Calculations on wurtzite cobalt(II) oxide with r²SCAN+U+rVV10 yield a net moment of 0.00 μB per atom.